Calculated properties

GaCl [Fm-3m]; DFT-PBE; cell volume: 226.9 Å³; number of atoms in the cell: 8
NbPd3 [P6_3/mmc]; DFT (LDA); volume of the conventional unit cell (8 atoms): 117.5 Å³; volume per atom: 14.68 Å³
ordered HgS0.25Se0.25Te0.5 [R3m]; DFT-PBEsol; conventional cell volume (hexagonal axes): 736.4 Å³; number of atoms in the cell: 24
Ba2GeSb4S10 [P4_2/mbc]; r2SCAN+rVV10; cell volume V: 1763 Å³; number of atoms in the cell: 68
MnFeCoNi9 [Amm2]; DFT-PBEsol; unit cell volume (24 atoms): 255.2 Å³
ScNbFe3Ge [P6_3mc]; DFT (r2SCAN); unit cell volume: 171.2 Å³; number of atoms in the cell: 12
Hf2MnIr2PtAl2 [P-4m2]; vdW-DF3-opt1; cell volume (8 atoms): 121.3 Å³; volume per atom: 15.16 Å³
Ti6C3N2H [C2/m]; DFT (r2SCAN); cell volume: 235.7 Å³; number of formula units Z: 2
NbPt6Sn [P4/mmm]; SCAN+rVV10; volume of the conventional unit cell (8 atoms): 124.1 Å³
Co4Al3Ge [Pmmm]; hybrid DFT (HSE06) (remark: doubtful); cell volume V: 92.26 Å³; number of atoms in the cell: 8
yttrium tungstate [P-1]; DFT (r2SCAN); unit-cell volume (Z = 2): 458.0 Å³
NaAgF2 [P6_3/mmc]; PET-MAD-S 1.6 (machine-learned potential); cell volume: 105.4 Å³; number of formula units Z: 2
Ti3Ni2Ag3 [P-62m]; MACE-MPA-0 (machine-learned potential); unit-cell volume: 124.8 Å³; number of atoms in the cell: 8
fluorite-type barium chloride; r2SCAN+rVV10; volume of the conventional unit cell: 387.4 Å³; number of atoms in the cell: 12
ScZr30Sn18Si5 [R-3m]; DFT (r2SCAN); volume of the conventional unit cell (hexagonal axes): 3477 Å³; number of formula units Z: 3
PbCd7Zn8Se8S8 [P1]; DFT (r2SCAN); cell volume: 777.9 Å³; number of atoms in the cell: 32